DFT results

Crystal  Space group  Case  Method  Remark  Result
monoclinic Ti2Nb2In  C2/m, No. 12  -  r²SCAN  -  Nb–Nb nearest-neighbor distance 2.72 Å; shortest Ti–Nb bond length 2.86 Å; In–In nearest-neighbor distance 2.89 Å
BP(100) on ScAlN2(010) [wurtzite (10-10)]  -  -  r²SCAN+rVV10  -  W_sep 2.85 J/m2; shortest film–substrate distance 1.37 Å; interface dipole barrier 3.53 eV
Ba2PdBi2  C2/m  -  r²SCAN+rVV10  -  ⟨ε2^inter⟩ (800–2500 nm) 14
ZnGeN2  I-42d  S on N's site  a hydrogen-like model (on r²SCAN's band mass)  a hydrogen-like estimate  donor level below the CBM (HSE06) 0.03 eV; deepest defect transition level measured from the nearer of the VBM and CBM (HSE06) 0.03 eV
rhombohedral RhFeNi2O6  R3, No. 146  Pd_Rh, substituted fraction x = 1/4  r²SCAN+rVV10  -  net spin magnetization integrated over the cell 29 μ_B; max. atomic spin moment ms 3.876 μ_B
monoclinic Hf3TiS4Se4  Pm, No. 6  atomically thin sheet, 1 layer thick  r²SCAN+D3(BJ)  -  cleavage energy 0.3 J/m2
orthorhombic UMoC2  Pnma, No. 62  -  r²SCAN  -  modulus of rigidity (G) 145 GPa; modulus of elasticity in tension 365 GPa; Poisson ratio 0.25; density 11.7 g/cc; bulk modulus (K) 244 GPa; elastic anisotropy index Aᵁ 0.08
tetragonal Pb6Hg2TeSSe6  I4mm, No. 107  -  SevenNet-0 (machine-learned potential)  -  lowest optical-branch frequency at the BZ center (negative for an imaginary mode) -53.38 cm⁻¹
Zr3Nb on amorphous SiO2  -  -  r²SCAN with HSE06 band edges  a learned potential made the glass; doubtful  hole barrier height 5.62 eV
NaCe2N3  Immm  -  r²SCAN shifted to the HSE06 gap  -  RI at 589 nm (along a) 3.39; refractive index along the b axis at 589 nm 3.03; c-axis refractive index at 589 nm 3.15
monoclinic Zr4ON3F5  P2_1/c, No. 14  -  r²SCAN  -  Zr 4d electron count per atom (filled states) 1.8; barycentre of the filled part of the Zr 4d band referenced to the valence band edge Ev -3.73 eV; O 2p electron count per atom (filled states) 4.9; barycentre of the filled part of the O 2p band referenced to the valence band edge Ev -4.00 eV; N 2p electron count per atom (filled states) 4.1; barycentre of the filled part of the N 2p band referenced to the valence band edge Ev -2.11 eV
(010) monoclinic SrCa6Ag2 surface  C2/m, No. 12  terminated by Ca (out of SrCa6Ag2), with SrCa5Ag2 (out of SrCa6Ag2) and SrCa6Ag2 beneath  r²SCAN  -  direction-averaged surface stress (tensile positive) 0.3 N/m
monoclinic Mn2CoGaN  C2/m, No. 12  -  r²SCAN  -  V/N 12 Å³/atom
SrMgCr(PO4)2  P-1  at 600 K  r²SCAN+U  -  cubic anharmonicity of the forces at classical thermal amplitudes as a percentage of the harmonic term 19; percentage contribution of four-phonon processes to the scattering of heat-carrying phonons 30; tunnelling contribution as a percentage of thermal conductivity 48
BaN4  Pnma  -  r²SCAN  the magnetic order is undecided  maximum atomic magnetic moment μ_max 0.10 μ_B; magnetic polarization J 0.00 T; modulus of the electron spin polarization P(EF) 37 %; ferromagnetic stabilization energy relative to the lowest competing magnetic order 4 meV per magnetic atom
monoclinic Sr6CuRu2O12  C2/m, No. 12  -  r²SCAN+U  -  V/N 14 Å³/atom
orthorhombic ZrFeCo  Imma, No. 74  -  r²SCAN  -  V/N 14 Å³/atom
Fe2Pt5Ni3  P4/mmm  (101) surface, 10.6 Å film  PBEsol  -  work function Φ 5.0 eV
rhombohedral NaSc2AsO6  R3, No. 146  -  HSE06  -  calculated VBM–CBM gap 5.5 eV
tetragonal PdAg2Au9  P4/mmm, No. 123  -  r²SCAN  -  B0 146 GPa
Ti4CoC2  Cmcm  -  r²SCAN  -  worst-axis ρ0λ 47.9 ×10⁻¹⁶ Ω m²
tetragonal CrIr2Zn2  I4/mmm, No. 139  -  r²SCAN  -  average Bader volume per Cr atom 8.9 Å^3; average Bader volume per Ir atom 18.3 Å^3; average Bader volume per Zn atom 11.1 Å^3
tetragonal Ni12Cu3Zn  P4/mmm, No. 123  -  r²SCAN  -  formation energy from the elements 0.0 eV/atom
cubic Cu5ZnO8  F-43m, No. 216  -  r²SCAN  -  highest spin moment in any atom-centred sphere 0.96 μ_B